r2SCAN+rVV10 predicts that monoclinic CrCs2Se2S (space group C2/c, no. 15) has a cell volume V (Z = 4) of 778.8 Å³ and a volume per atom of 32.45 Å³.

PET-OMat-S (machine-learned potential) predicts that tetragonal WSnTe8 (space group P422, no. 89) has a conventional cell volume (Z = 1) of 345.1 Å³.

HISS predicts that monoclinic Zr5HfMg3N3 (space group Cm, no. 8) has a unit-cell volume (Z = 2) of 424.9 Å³ and a volume per atom of 17.71 Å³.

DFT-r2SCAN predicts that monoclinic AlGaAs2 (space group P21/m, no. 11) has a volume of the conventional unit cell of 187.1 Å³ and a number of formula units Z of 2.

DFT-r2SCAN predicts that monoclinic Nb4Tl2O11 (space group P21/m, no. 11) has a unit cell volume of 565.8 Å³ and a number of formula units Z of 2.

DFT-r2SCAN gives Mn7SnN2 (space group P4/mmm) a conventional cell volume (Z = 1) of 131.4 Å³.

r2SCAN+D3(BJ) gives tetragonal Al2AsP (space group P-4m2, no. 115) a cell volume V of 85.83 Å³ and a number of formula units Z of 1.

PET-OMat-S (machine-learned potential) gives trigonal Pb7Nb10 (space group P-31m, no. 162) a unit cell volume (Z = 1) of 369.5 Å³.